Q: What does DFT-r2SCAN give for YZr2Cu (Immm)?
A: The reflectance at a wavelength of 450 nm is 55 %, the reflectance at a wavelength of 550 nm is 54 %, the reflectance at a wavelength of 633 nm is 55 % and the reflectance at a wavelength of 650 nm is 56 %.

Task: estimate the DFT-r2SCAN result for Ca2Ag5Zn4 (Fmmm, No. 69).
Answer: reflectance at a wavelength of 450 nm 66 %, reflectance at a wavelength of 550 nm 77 %, reflectance at a wavelength of 633 nm 79 % and reflectance at a wavelength of 650 nm 78 %

Task: estimate the DFT-r2SCAN result for La2CoIn (P4/mmm, No. 123).
Answer: reflectance at a wavelength of 450 nm 58 %, reflectance at a wavelength of 550 nm 58 %, reflectance at a wavelength of 633 nm 57 % and reflectance at a wavelength of 650 nm 56 %

Task: estimate the DFT-r2SCAN result for γ′-Fe4N (Pm-3m, No. 221).
Answer: reflectance at a wavelength of 450 nm 47 %, reflectance at a wavelength of 550 nm 46 %, reflectance at a wavelength of 633 nm 51 % and reflectance at a wavelength of 650 nm 51 %

Q: What does DFT-r2SCAN give for Y3NiGe3 (C2/m, No. 12)?
A: The reflectance at a wavelength of 450 nm is 42 %, the reflectance at a wavelength of 550 nm is 42 %, the reflectance at a wavelength of 633 nm is 44 % and the reflectance at a wavelength of 650 nm is 44 %.

Q: What does DFT-r2SCAN give for LaPtAuSn2 (P21/m)?
A: The reflectance at a wavelength of 450 nm is 46 %, the reflectance at a wavelength of 550 nm is 50 %, the reflectance at a wavelength of 633 nm is 49 % and the reflectance at a wavelength of 650 nm is 50 %.

Task: estimate the DFT-r2SCAN result for Hf3Zr2In2 (C2/m).
Answer: reflectance at a wavelength of 450 nm 50 %, reflectance at a wavelength of 550 nm 52 %, reflectance at a wavelength of 633 nm 56 % and reflectance at a wavelength of 650 nm 56 %

Q: What does DFT-r2SCAN give for Zr10Ir3Pt3 (P-62m, No. 189)?
A: The reflectance at a wavelength of 450 nm is 49 %, the reflectance at a wavelength of 550 nm is 56 %, the reflectance at a wavelength of 633 nm is 56 % and the reflectance at a wavelength of 650 nm is 56 %.

Q: What does DFT-r2SCAN give for YRh2Sn (P63/mmc, No. 194)?
A: The reflectance at a wavelength of 450 nm is 52 %, the reflectance at a wavelength of 550 nm is 57 %, the reflectance at a wavelength of 633 nm is 59 % and the reflectance at a wavelength of 650 nm is 60 %.

Task: estimate the DFT-r2SCAN result for Ni6B2P (Immm, No. 71).
Answer: reflectance at a wavelength of 450 nm 51 %, reflectance at a wavelength of 550 nm 54 %, reflectance at a wavelength of 633 nm 54 % and reflectance at a wavelength of 650 nm 55 %

Q: What does DFT-r2SCAN give for Cr4AlSi (P4/mmm, No. 123)?
A: The reflectance at a wavelength of 450 nm is 55 %, the reflectance at a wavelength of 550 nm is 52 %, the reflectance at a wavelength of 633 nm is 50 % and the reflectance at a wavelength of 650 nm is 50 %.

Q: What does DFT-r2SCAN give for Mg2AgAu3 (P4/mmm, No. 123)?
A: The reflectance at a wavelength of 450 nm is 81 %, the reflectance at a wavelength of 550 nm is 85 %, the reflectance at a wavelength of 633 nm is 85 % and the reflectance at a wavelength of 650 nm is 85 %.